Computed values

HSE06+BSE gives RbSrIrH6 in F-43m an energy of the lowest bright exciton of 3.627 eV and a refractive index at 589 nm with excitons of 2.074.

G0W0+BSE gives CoAsO₄ in C2/m (under an applied pressure of 4 GPa) an energy of the lowest bright exciton of 2.659 eV.

HSE06+BSE predicts that C₄Cl₃CoO₄Pb in R3 (with the lattice vectors of C₄Cl₃CoO₄Ge) has an energy of the lowest bright exciton of 2.472 eV.

HSE06+BSE predicts that CoAlO₃ in R3̄ (with the lattice vectors of TiAlO₃) has an energy of the lowest bright exciton of 3.661 eV.